Simulation summary

RbGdRu4P4 (P4/mmm) by r²SCAN → volume of the conventional unit cell 187.5 Å³, number of formula units Z 1
ZrTa<sub>2</sub>C<sub>3</sub> (#71) by SevenNet-l3i5 (machine-learned potential) → unit-cell volume (12 atoms) 141.6 Å³
Sc2N (R-3m) by GGA-PBEsol → cell volume V (hexagonal axes) 282.1 Å³, number of formula units Z 6
Ta<sub>2</sub>Nb<sub>3</sub>Ge (#65) by PET-OMat-S (machine-learned potential) → cell volume V (Z = 2) 213.5 Å³
Li<sub>8</sub>PbCd<sub>4</sub>Sn<sub>3</sub>Te<sub>16</sub> (#115) by r2SCAN+rVV10 → unit cell volume (32 atoms) 1039 Å³
Rb<sub>2</sub>MgZn<sub>2</sub>S<sub>4</sub> (#12) by LDA → unit cell volume 394.3 Å³, number of formula units Z 2
GeSi8C (R3m) by r2SCAN+SOC → unit cell volume (hexagonal axes) 552.8 Å³, number of atoms in the cell 30, volume per atom 18.43 Å³
Cs2GaBrF4 (P4/mmm) by r2SCAN+rVV10 → cell volume (Z = 1) 165.3 Å³
ZnV<sub>2</sub>O<sub>6</sub> (#5) by BLYP → unit cell volume 258.6 Å³, number of atoms in the cell 18
NaBiZr<sub>2</sub>O<sub>6</sub> (#99) by MACE-MPA-0+D3(BJ) (machine-learned potential) → volume of the unit cell (10 atoms) 147.5 Å³, volume per atom 14.75 Å³
CsSnF3 (R3m) by r²SCAN → cell volume V (hexagonal axes) 342.4 Å³, number of atoms in the cell 15
MgZn4O5 (I-4m2) by GGA-PBE → unit cell volume 246.9 Å³, number of formula units Z 2
AgCu<sub>5</sub>Sn<sub>2</sub> (#6) by LDA → unit cell volume (Z = 1) 113.3 Å³
CdHgS<sub>2</sub> (#156) by PET-OMAD-S (machine-learned potential) → unit-cell volume 200.2 Å³, number of formula units Z 2
Rb2InBr5 (P4/mmm) by SevenNet-l3i5 (machine-learned potential) → conventional cell volume 332.6 Å³, number of atoms in the cell 8
HgSbSe<sub>2</sub> (#166) by GGA-PBEsol → cell volume (hexagonal axes) 297.1 Å³, number of formula units Z 3
Cs2CdPb (Cmcm) by optB88-vdW → cell volume (16 atoms) 735.1 Å³, volume per atom 45.94 Å³
Li<sub>2</sub>CdTe<sub>2</sub> (#11) by MACE-MPA-0 (machine-learned potential) (remark: doubtful: it relaxed to a cell whose proportions differ from the given one's by over 8%) → volume of the conventional unit cell (Z = 2) 281.9 Å³, volume per atom 28.19 Å³
NaLi5Nb2Si8O24 (P1) by r²SCAN → unit cell volume 450.4 Å³, number of formula units Z 1
CaRu<sub>2</sub>P<sub>2</sub> (#139) by HISS → volume of the conventional unit cell 156.6 Å³, number of formula units Z 2
MoTaGe2Si2 (Amm2) by r²SCAN → unit cell volume (Z = 2) 177.1 Å³
InGa<sub>6</sub>P<sub>4</sub>Sb<sub>3</sub> (#8) by MACE-MPA-0 (machine-learned potential) → conventional cell volume (Z = 2) 704.4 Å³
Se<sub>2</sub>S (#1) by MACE-MPA-0+D3(BJ) (machine-learned potential) (remark: doubtful: it relaxed to a cell whose proportions differ from the given one's by over 8%) → volume of the unit cell 83.39 Å³, number of atoms in the cell 3, volume per atom 27.80 Å³
Cs<sub>3</sub>AgO (#194) by GGA-PBEsol → unit cell volume 385.5 Å³, number of formula units Z 2, volume per atom 38.55 Å³
TaMo (#65) by PET-OMat-S (machine-learned potential) → volume of the conventional unit cell (Z = 2) 67.65 Å³, volume per atom 16.91 Å³
VPO<sub>5</sub> (#15) by GGA-PBEsol → unit cell volume (28 atoms) 318.0 Å³
AlTiTaO6 (P42nm) by MACE-MPA-0 (machine-learned potential) → unit cell volume (Z = 2) 190.8 Å³, volume per atom 10.60 Å³
NiClI (#160) by PET-OMat-S+D3(BJ) (machine-learned potential) → volume of the conventional unit cell (hexagonal axes, Z = 3) 208.7 Å³, volume per atom 23.19 Å³
In<sub>2</sub>NP (#156) by optB88-vdW → cell volume V 85.02 Å³, number of formula units Z 1, volume per atom 21.25 Å³
beta-tin Si (I41/amd) by MS2 (remark: doubtful: it relaxed to a cell whose proportions differ from the given one's by over 8%) → volume of the conventional unit cell 60.54 Å³, number of atoms in the cell 4
MgCd<sub>3</sub>Te<sub>4</sub> (#12) by HSE06 → cell volume V 450.2 Å³, number of formula units Z 2
Zr<sub>2</sub>ZnGa<sub>5</sub> (#65) by HISS+SOC → volume of the conventional unit cell 273.8 Å³, number of formula units Z 2